Computed values

| crystal | symmetry | functional | remark | result |
|---|---|---|---|---|
| FePt₆Cu | P4/mmm, #123 | PET-OMat-S (machine-learned potential) | - | unit-cell volume (8 atoms) 118.1 Å³; volume per atom 14.76 Å³ |
| WMoSe₂Te₂ | P3m1, #156 | PBE+D3(BJ) | - | unit-cell volume 130.9 Å³; number of atoms in the cell 6 |
| Y₅Si₃ | P6₃/mcm, #193 | DFT-r2SCAN | - | unit-cell volume (16 atoms) 396.2 Å³ |
| Sr2Pd5Cu5 | Pmmm | DFT-r2SCAN | - | unit-cell volume (12 atoms) 204.8 Å³; volume per atom 17.07 Å³ |
| CsK₂OsO₄ | I-4m2, #119 | MACE-MPA-0 (machine-learned potential) | - | unit-cell volume 331.5 Å³; number of atoms in the cell 16; volume per atom 20.72 Å³ |
| Fe₃Ni | Cmmm, #65 | EAM (force field) | doubtful: it relaxed to a cell whose proportions differ from the given one's by over 8% | unit-cell volume (8 atoms) 93.29 Å³ |
| Ta2CoCuSn2 | P3m1 | DFT-PBEsol | - | unit-cell volume (6 atoms) 97.93 Å³ |
| Cs4CuAuSb2 | C2/m | r2SCAN+rVV10 | - | unit-cell volume (16 atoms) 636.2 Å³ |
| Pb₂BiI | R-3m, #166 | r2SCAN+rVV10 | - | unit-cell volume (hexagonal axes, 12 atoms) 441.8 Å³ |
| CuSiSbS | R3m | PET-OMAD-S (machine-learned potential) | - | unit-cell volume (hexagonal axes) 255.1 Å³; number of formula units Z 3 |
| SrRh₄P₃ | P4/mmm, #123 | DFT-r2SCAN | - | unit-cell volume (8 atoms) 133.1 Å³ |
| ZnV2N4 | Fd-3m | DFT-PBEsol | - | unit-cell volume 551.5 Å³; number of formula units Z 8 |